{"formula": "CsI6Rb2Y", "sg": "R3", "xc": "PET-MAD-S 1.6+D3(BJ) (machine-learned potential)", "G_VRH [GPa]": 2.53, "polycrystalline Young's modulus (Hill) [GPa]": 7.02, "c11 [GPa]": 16.54, "c12 [GPa]": 11.31, "c13 [GPa]": 8.38, "c33 [GPa]": 9.77}
{"formula": "MnRhRuSn", "sg": "F-43m", "xc": "r2SCAN meta-GGA", "11 component of the elastic stiffness tensor in Voigt notation [GPa]": 275, "12 component of the elastic stiffness tensor in Voigt notation [GPa]": 153, "44 component of the elastic stiffness tensor in Voigt notation [GPa]": 118}
{"formula": "NpS8Tl4Y3", "sg": "R-3m", "xc": "r²SCAN+rVV10", "formation energy relative to the convex hull [meV atom⁻¹]": 4, "E_coh [eV atom⁻¹]": 4.92, "calculated density [g cm⁻³]": 6.27, "DFT+SOC formation energy [eV atom⁻¹]": -1.622}
{"formula": "CuFe4Rh5", "sg": "P4/mmm", "xc": "r2SCAN meta-GGA", "spontaneous magnetization [T]": 1.62, "spin polarization at the Fermi level [%]": -54}
{"formula": "P2S3Se3Sn", "sg": "R3", "xc": "r²SCAN+rVV10", "average Bader volume per Sn atom [Å^3]": 16.5, "average Bader volume per P atom [Å^3]": 13.1, "average Bader volume per Se atom [Å^3]": 30.1, "average Bader volume per S atom [Å^3]": 29.1}
{"formula": "CdK2Te2", "sg": "Ibam", "xc": "r2SCAN meta-GGA", "lowest zone-center optical phonon frequency (negative if imaginary) [1/cm]": 45.64, "one-third of the trace of the high-frequency dielectric tensor": 4.489, "n_∞ (orientational average)": 2.119}
{"formula": "FeGa2Hf", "sg": "Pnma", "xc": "r2SCAN meta-GGA", "density of states at the Fermi energy [per eV per atom]": 0.45}
{"formula": "Ca2Ni2Zn3", "sg": "C2/m", "xc": "r2SCAN meta-GGA", "energy of the highest-frequency phonon mode [meV]": 32}